Calculated properties

formula	space group	method	remark	result
Ag2Au3Zn3	P4mm	r²SCAN	-	magnetic moment per formula unit 0.00 μB
UAsS	P4/nmm	HSE06	-	net moment per formula unit 2.75 μB
EuPtTiTe5	Cm	r²SCAN	the magnetic order is undecided	total spin moment 7.0 μB/formula unit
TiCu	Pmma	optB86b-vdW	-	total spin moment 0.26 μB per formula unit
Au3GaAl8	R3m	r²SCAN	-	magnetic moment 0.00 μB/formula unit
SrLaCoO4	I4mm	r²SCAN+U	-	total magnetic moment per formula unit 0.00 μB
Fe5Pd	P2/m	LDA	another spin order may be lower	total magnetic moment 13.31 μB per formula unit
VWO4	I4_1md	r²SCAN+U	-	magnetic moment 3.0 μB/formula unit
Ti3TaC4	Pm-3m	r²SCAN	-	total spin moment per formula unit 0.00 μB
Eu2BeSi3	Fmmm	r²SCAN	-	magnetic moment 14.2 μB/formula unit
Sc31AsO64	Cm	r²SCAN	-	M_tot 0.00 μB per formula unit
Ni2TaGa	P6_3/mmc	r²SCAN	-	magnetic moment per formula unit 0.21 μB
Mg4NiMn3O8	C222	HSE06	-	net moment 0.00 μB/formula unit
Co3In2Te2	R-3m	r²SCAN	another spin order may be lower	magnetic moment 3.76 μB/formula unit
CuZn36Se36	P3m1	r²SCAN	the magnetic order is undecided	magnetic moment 0.62 μB/formula unit
Zr2NBr2	R-3m	r²SCAN+rVV10	-	magnetic moment 0.00 μB/formula unit